GGA-PBEsol gives a neutral vacant oxygen site in BaTa₂O₃(AsO₄)₂ (R-3c) (μ_O at the O-rich limit) an E_form of 1.8 eV.